Q: What does r2SCAN+rVV10 with HSE06 band edges give for interstitial sulfur in RbSbS2 (space group P-1) (remark: further charges may be stable)?
A: The (2+/0) transition level above the valence band is 0.59 eV, the (2+/0) transition level below the conduction band is 2.10 eV, the (0/2−) transition level above the valence band is 1.72 eV and the (0/2−) transition level below the conduction band is 0.98 eV.

Q: What does r2SCAN+rVV10 give for the chromium iridium telluride CrIrTe4 (space group C2/m)?
A: The average Bader volume per Cr atom is 12.1 Å3, the average Bader volume per Ir atom is 20.1 Å3 and the average Bader volume per Te atom is 29.7 Å3.

Q: What does r²SCAN give for GaOF (space group P4_12_12) (at 600 K)?
A: The frequency below which phonons contribute 50% of κL in 100 nm grains is 91 1/cm and the frequency below which phonons contribute 90% of κL in 100 nm grains is 258 1/cm.

Q: What does r2SCAN0 give for GePb2Te3 (space group P-3m1)?
A: The calculated direct band gap is 1.707 eV.

Q: What does r²SCAN give for the strontium ruthenium gallium nitride Sr2RuGaN (space group P4/mmm)?
A: The N 2p orbital occupancy per atom is 4.2 and the centre of gravity of the occupied N 2p states with respect to the Fermi energy is -4.26 eV.

Q: What does r²SCAN give for the (100) surface plane of lanthanum rhodium tin germanide LaRh2SnGe (space group P4/nmm) (LaRh2SnGe termination above LaRh2SnGe)?
A: The average surface stress (fxx + fyy)/2 (positive in tension) is 1.7 N/m.

Task: estimate the r²SCAN result for LaAgGa2 (space group Pnma).
Answer: solar absorptance αs (opaque) 40 %, VLT (10 nm film) 14 %, spectral extent of optical hyperbolicity 0.00 eV and average interband contribution to Im(ε) in the 800–2500 nm range 39

Q: What does r²SCAN give for intermetallic CuAu2Zn8 (space group C2/m)?
A: The main component Vzz of the EFG tensor at Cu is 2.23 ×10²¹ V/m², the EFG asymmetry parameter η at the Cu site is 0.68, the magnitude of the Cu quadrupole coupling constant is 11.8 MHz and the position of the highest-frequency peak in the copper NQR spectrum is 6.36 MHz.

Q: What does LDA give for Tl2SBr5Cl (space group I4mm)?
A: The calculated band-gap energy is 1.04 eV.

Task: estimate the r2SCAN+U+rVV10 result for Fe3H9S2O15 (space group P1).
Answer: net spin moment 0.00 Bohr magnetons per atom

Q: What does r2SCAN + SOC give for n-type conduction in BaZnOSe (space group Cmcm)?
A: The maximum PF/τ at 300 K is 5.2 ×10¹⁰ W/(m K² s), the maximum PF/τ at 600 K is 15 ×10¹⁰ W/(m K² s) and the maximum PF/τ at 900 K is 26 ×10¹⁰ W/(m K² s).

Q: What does r2SCAN with HSE06 band edges give for nickel on the magnesium site in magnesium beryllium sulfide MgBe2S3 (space group Cc) (in the growth that favours it most)?
A: The defect formation energy with EF halfway between the VBM and CBM is 0.18 eV.